a thermal average over PBEsol's bands (fitted to HSE06's, with spin-orbit coupling) gives AgYTe$_{2}$ (P$\bar{4}$2$_{1}$m) an electron conductivity effective mass (HSE06) of 0.476 m_0 and a m*$_{h}$,cond (HSE06 bands) of 0.439 m_0. a thermal average over PBEsol's bands (fitted to HSE06's, with spin-orbit coupling) gives Al$_{2}$Cu$_{2}$Te$_{3}$Se (Fmm2) (carriers: electrons) an electron conductivity effective mass (HSE06) of 0.257 m_0.